{"formula": "SrLa2Sc2O7", "sg": "I4/mmm", "xc": "r2SCAN shifted to the HSE06 gap", "refractive index at 589 nm (E ⊥ c)": 2.03, "refractive index n in the crystallographic c direction at λ = 589 nm": 2.07}